Computed values

Task: estimate the RPBE result for a (010)-oriented CrB-type ThPt surface.
Answer: RPBE ΔE_ads(*C) 2.43 eV

Q: What does RPBE give for the (103) face of praseodymium nickel germanide PrNi2Ge2 [I4/mmm, tetragonal]?
A: The RPBE ΔE_ads(*C) is 2.82 eV, the E_ads of CH3 (RPBE) is 0.93 eV and the E_ads(C) − E_ads(CH3) (RPBE) is 1.89 eV.

Q: What does RPBE give for the (001) face of GdCu2Sn2 intermetallic [P4/nmm, tetragonal]?
A: The RPBE ΔE_ads(*C) is 3.27 eV.